Computed values

According to HSE06 + SOC, a ZnCdSe (Zn fraction 0.375)/MgSSe (Se fraction 0.0625) heterostructure grown on InP(001) has a CBO (MgS$_{0.9375}$Se$_{0.0625}$ relative to Zn$_{0.375}$Cd$_{0.625}$Se) of 1.25 eV, a VBO (Zn$_{0.375}$Cd$_{0.625}$Se relative to MgS$_{0.9375}$Se$_{0.0625}$) of 1.24 eV, a theoretical E$_g$(Zn$_{0.375}$Cd$_{0.625}$Se) of 1.62 eV and a theoretical E$_g$(MgS$_{0.9375}$Se$_{0.0625}$) of 4.12 eV.
At the HSE06 + SOC level, a germanium/MgSSe (Se fraction 0.0625) heterostructure grown on GaAs(110) (remark: this method failed a lab check: barrier for electrons) shows a CBO (MgS$_{0.9375}$Se$_{0.0625}$ relative to Ge) of 0.481 eV.
According to HSE06 + SOC, an AlGaSb (Al fraction 0.875)/InAsP (P fraction 0.25) heterostructure grown on GaSb(001) has a CBO (InAs$_{0.75}$P$_{0.25}$ relative to Al$_{0.875}$Ga$_{0.125}$Sb) of -1.253 eV, a VBO (Al$_{0.875}$Ga$_{0.125}$Sb relative to InAs$_{0.75}$P$_{0.25}$) of 0.295 eV, a theoretical E$_g$(Al$_{0.875}$Ga$_{0.125}$Sb) of 1.394 eV and a theoretical E$_g$(InAs$_{0.75}$P$_{0.25}$) of 0.435 eV.
At the HSE06 + SOC level, a SiGe (Ge fraction 0.59375)/SiGe (Ge fraction 0.34375) heterostructure grown on Si$_{0.75}$Ge$_{0.25}$(001) shows a CBO (Si$_{0.65625}$Ge$_{0.34375}$ relative to Si$_{0.40625}$Ge$_{0.59375}$) of -0.095 eV, a VBO (Si$_{0.40625}$Ge$_{0.59375}$ relative to Si$_{0.65625}$Ge$_{0.34375}$) of 0.257 eV, a theoretical E$_g$(Si$_{0.40625}$Ge$_{0.59375}$) of 0.834 eV and a theoretical E$_g$(Si$_{0.65625}$Ge$_{0.34375}$) of 0.996 eV.
According to HSE06 + SOC, a GaAsSb (Sb fraction 0.8125)/GaAsSb (Sb fraction 0.5) heterostructure grown on InP(001) has a CBO (GaAs$_{0.5}$Sb$_{0.5}$ relative to GaAs$_{0.1875}$Sb$_{0.8125}$) of -0.189 eV, a VBO (GaAs$_{0.1875}$Sb$_{0.8125}$ relative to GaAs$_{0.5}$Sb$_{0.5}$) of 0.300 eV, a theoretical E$_g$(GaAs$_{0.1875}$Sb$_{0.8125}$) of 0.630 eV and a theoretical E$_g$(GaAs$_{0.5}$Sb$_{0.5}$) of 0.741 eV.
According to a dielectric-dependent hybrid + SOC, a Ca$_{0.5}$Pb$_{0.5}$Zr$_{0.75}$Hf$_{0.25}$O$_3$/SrTi$_{0.75}$Ge$_{0.25}$O$_3$ heterostructure grown on Ba$_{0.5}$Pb$_{0.5}$TiO$_3$(001) (remark: this method failed a lab check: barrier for electrons) has a CBO (SrTi$_{0.75}$Ge$_{0.25}$O$_3$ relative to Ca$_{0.5}$Pb$_{0.5}$Zr$_{0.75}$Hf$_{0.25}$O$_3$) of -1.70 eV.
According to HSE06 + SOC, a gallium phosphide/AlPSb (Sb fraction 0.125) heterostructure grown on GaP(110) has a CBO (AlP$_{0.875}$Sb$_{0.125}$ relative to GaP) of -0.710 eV, a VBO (GaP relative to AlP$_{0.875}$Sb$_{0.125}$) of -0.062 eV, a theoretical E$_g$(GaP) of 2.218 eV and a theoretical E$_g$(AlP$_{0.875}$Sb$_{0.125}$) of 1.446 eV.
At the a dielectric-dependent hybrid + SOC level, a strontium titanate/lead metastannate heterostructure grown on KTaO$_3$(001) (remark: this method failed a lab check: barrier for electrons) shows a CBO (PbSnO$_3$ relative to SrTiO$_3$) of 0.027 eV.
According to HSE06 + SOC, an AlPSb (Sb fraction 0.5)/HgMgSe (Hg fraction 0.375) heterostructure grown on InP(110) (remark: this method failed a lab check: barrier for electrons) has a CBO (Hg$_{0.375}$Mg$_{0.625}$Se relative to AlP$_{0.5}$Sb$_{0.5}$) of -0.718 eV.
At the HSE06 + SOC level, a GaAsP (P fraction 0.125)/Al$_{0.5}$Ga$_{0.5}$As$_{0.75}$P$_{0.25}$ heterostructure grown on GaAs(001) shows a CBO (Al$_{0.5}$Ga$_{0.5}$As$_{0.75}$P$_{0.25}$ relative to GaAs$_{0.875}$P$_{0.125}$) of 0.160 eV, a VBO (GaAs$_{0.875}$P$_{0.125}$ relative to Al$_{0.5}$Ga$_{0.5}$As$_{0.75}$P$_{0.25}$) of 0.339 eV, a theoretical E$_g$(GaAs$_{0.875}$P$_{0.125}$) of 1.401 eV and a theoretical E$_g$(Al$_{0.5}$Ga$_{0.5}$As$_{0.75}$P$_{0.25}$) of 1.899 eV.
At the HSE06 + SOC level, a gallium arsenide/In$_{0.25}$Al$_{0.125}$Ga$_{0.625}$As$_{0.875}$Sb$_{0.125}$ heterostructure grown on In$_{0.125}$Al$_{0.875}$As(001) shows a CBO (In$_{0.25}$Al$_{0.125}$Ga$_{0.625}$As$_{0.875}$Sb$_{0.125}$ relative to GaAs) of -0.0846 eV, a VBO (GaAs relative to In$_{0.25}$Al$_{0.125}$Ga$_{0.625}$As$_{0.875}$Sb$_{0.125}$) of -0.135 eV, a theoretical E$_g$(GaAs) of 1.14 eV and a theoretical E$_g$(In$_{0.25}$Al$_{0.125}$Ga$_{0.625}$As$_{0.875}$Sb$_{0.125}$) of 0.919 eV.
At the a dielectric-dependent hybrid + SOC level, a β-Al$_{1.5}$In$_{0.25}$Ga$_{0.25}$O$_3$/β-AlIn$_{0.5}$Ga$_{0.5}$O$_3$ heterostructure grown on β-Ga$_2$O$_3$(010) shows a CBO (β-AlIn$_{0.5}$Ga$_{0.5}$O$_3$ relative to β-Al$_{1.5}$In$_{0.25}$Ga$_{0.25}$O$_3$) of -0.911 eV, a theoretical E$_g$(β-Al$_{1.5}$In$_{0.25}$Ga$_{0.25}$O$_3$) of 6.176 eV and a theoretical E$_g$(β-AlIn$_{0.5}$Ga$_{0.5}$O$_3$) of 5.138 eV.